When SrY2IrO6 [P21/c] is calculated with DFT-r2SCAN, the E above hull is 155 meV/atom, the cohesive energy is 6.13 eV/atom, the crystallographic density D_x is 6.69 g/cm³ and the formation energy with SOC is -2.726 eV/atom. We ran r2SCAN+rVV10 on La₃SbSe₂ [Immm, orthorhombic] and found that its zz component of the Sb electric-field-gradient tensor in its principal axis system is 0.86 ×10²¹ V/m², its η of the EFG at Sb is 0.84, its Sb quadrupolar coupling constant C_Q (absolute value) is 11.2 MHz, its highest ν_NQR(Sb) is 3.05 MHz, its zz component of the Se electric-field-gradient tensor in its principal axis system is -1.05 ×10²¹ V/m² and its η of the EFG at Se is 0.80. We ran DFT-r2SCAN on MgMnBi [P21/m] and found that its crystallographic density D_x is 7.06 g/cm³, its formation energy with respect to competing phases is 74 meV/atom, its cohesive energy is 2.52 eV/atom and its D(E_F) is 0.45 per eV per atom. We ran DFT-r2SCAN on Pt₅Sn [R32, rhombohedral] and found that its imaginary part of the interband dielectric function at 3 eV is 12 and its imaginary part of the interband dielectric function at 5 eV is 6.9. We ran DFT-r2SCAN on CaAu3InAl [C2/c] and found that its spectral extent of optical hyperbolicity is 0.00 eV and its interband ε_2 averaged over 800–2500 nm is 53. We ran r2SCAN+U on Fe₂O₅Ti [Cmc2₁, orthorhombic] and found that its E above hull is 19 meV/atom and its crystallographic density D_x is 4.35 g/cm³. Experimentally, Fe2O5Ti (pseudobrookite, Cmcm) has a density of 4.39 g/cm³. We ran r2SCAN+U shifted to the HSE06 gap on orthorhombic CrO₄V and found that its a-axis refractive index at 589 nm is 2.22, its refractive index n_b at 589 nm is 2.33 and its n_c(589 nm) is 2.29. We ran r2SCAN+rVV10 on C₆H₁₆GaNO [P2₁, monoclinic] and found that its hole mass along the b-axis is 3.2 m_0, its hole effective mass m_h* at 4° from the (100) normal is 10 m_0 and its hole effective mass at 4° from the c axis is 20 m_0.